First-principles data

Task: estimate the r²SCAN result for Pt3NiNb4Si8 [I-42m].
Answer: cell volume (32 atoms) 477.1 Å³ and volume per atom 14.91 Å³